GGA-PBEsol gives the Pd-Cu-In compound Pd5CuIn4 (P4/mmm, #123) a volume of the conventional unit cell (10 atoms) of 161.8 Å³ and a volume per atom of 16.18 Å³.
LAK gives galena (PbS) (Fm-3m) a unit-cell volume (Z = 4) of 224.7 Å³ and a volume per atom of 28.09 Å³.
vdW-DF-cx predicts that rhombohedral InSe has a unit cell volume (hexagonal axes) of 349.4 Å³, a number of atoms in the cell of 12 and a volume per atom of 29.12 Å³.
PET-OMat-S (machine-learned potential) predicts that Ag2NiSnS4 (silver nickel tin sulfide) (I-4, #82) has a volume of the conventional unit cell of 359.3 Å³ and a number of atoms in the cell of 16.
GGA-PBE gives fluorite-type F2Sr a unit cell volume (12 atoms) of 200.7 Å³ and a volume per atom of 16.72 Å³.
r²SCAN predicts that ScMg3Pt4 (Pmma) has a cell volume V of 257.3 Å³, a number of formula units Z of 2 and a volume per atom of 16.08 Å³.
GGA-PBE predicts that Pb7S6Se (C2/m, #12) has a conventional cell volume of 770.7 Å³, a number of formula units Z of 2 and a volume per atom of 27.53 Å³.
r²SCAN predicts that Co10Fe3La2Ni2Th (C2, #5) has a unit cell volume (Z = 2) of 528.5 Å³.